Q: What does MACE-MPA-0 (machine-learned potential) give for Ag1 O3 Ta1 (space group R-3c)?
A: The conventional cell volume (hexagonal axes) is 375.2 Å³ and the number of atoms in the cell is 30.

Q: What does HSE give for Sn5 Te6 (space group C2/m)?
A: The cell volume (Z = 2) is 717.4 Å³.

Q: What does GGA-PBEsol give for cubic perovskite YAlO3 (space group Pm-3m)?
A: The volume of the conventional unit cell is 49.80 Å³ and the number of atoms in the cell is 5.

Task: estimate the LDA result for Br5 In2 K3 (space group I4/mmm).
Answer: conventional cell volume 647.0 Å³ and number of formula units Z 2

Task: estimate the GAM result for KCaTa2O6 (space group Cmmm).
Answer: volume of the unit cell (20 atoms) 260.2 Å³

Q: What does GGA-PBEsol give for Al2 N2 Ru1 Ti3 (space group P3m1)?
A: The unit cell volume is 103.3 Å³, the number of formula units Z is 1 and the volume per atom is 12.91 Å³.

Q: What does r²SCAN give for Al4 As4 Ga1 Sb1 (space group I-4m2)?
A: The volume of the unit cell (20 atoms) is 481.9 Å³.

Task: estimate the MACE-MPA-0 (machine-learned potential) result for Ag1 Zn1 (space group I41/amd).
Answer: unit-cell volume (8 atoms) 129.7 Å³